Crystal  Space group  Functional  Result
tetragonal Bi3PtPd4Sr2  P-4m2, no. 115  r2SCAN  nearest-neighbour bond length d(Pd–Bi) 2.67 Å; nearest-neighbour bond length d(Pd–Pt) 2.74 Å; nearest-neighbour bond length d(Sr–Pd) 3.46 Å
orthorhombic Hg7O3Cl2  Pbcm, no. 57  r2SCAN  nearest-neighbour bond length d(Hg–O) 2.03 Å; nearest-neighbour bond length d(Hg–Cl) 2.53 Å